Calculated properties

r2SCAN+U+rVV10 predicts that CsI$_{6}$SrTi (P1) has a principal component of the electric field gradient at the cesium site of 4.73 ×10²¹ V/m², a cesium electric field gradient (EFG) asymmetry parameter of 0.12, a Cs quadrupolar coupling magnitude of 0.392 MHz, a position of the highest-frequency peak in the cesium NQR spectrum of 0.084 MHz, a principal component of the electric field gradient at the strontium site of 1.85 ×10²¹ V/m² and a strontium electric field gradient (EFG) asymmetry parameter of 0.26.
r2SCAN gives CmAuAl$_{4}$Ge$_{2}$ (R-3m) a principal component of the electric field gradient at the germanium site of -3.19 ×10²¹ V/m², a germanium electric field gradient (EFG) asymmetry parameter of 0.00, a Ge quadrupolar coupling magnitude of 15.1 MHz and a position of the highest-frequency peak in the germanium NQR spectrum of 2.52 MHz.